Simulation summary

PBEsol+D3 predicts that a sheet of InGaSe2 (C2/m) (1 layer) has a surface IP of 5.60 eV.
hybrid DFT (HSE06) predicts that the (0 0 1) surface plane of Ag₃SbF₁₂ (P-1, #2) (terminated by half a layer of F, with F and 2 F beneath, from the bulk band edges) has a surface IP of 10.08 eV.